Simulation summary

La2FePd3As4 in P-4m2 / DFT (r2SCAN) / magnetization M: 0.00 Bohr magnetons per atom